Simulation summary

Crystal & Symmetry & Theory & Result \\
\hline
sodium diselenide & P63/mmc & r²SCAN+rVV10 & stiffness coefficient c11 48.1 GPa; stiffness coefficient c12 24.6 GPa; stiffness coefficient c13 10.6 GPa; stiffness coefficient c33 52.0 GPa; stiffness coefficient c44 13.3 GPa \\
C2H18N8O8P2 & P-1 & r²SCAN+rVV10 & stiffness coefficient c44 4.7 GPa; stiffness coefficient c55 13.8 GPa; stiffness coefficient c66 24.2 GPa; stiffness coefficient c14 4.7 GPa; stiffness coefficient c15 1.9 GPa; stiffness coefficient c16 -13.0 GPa \\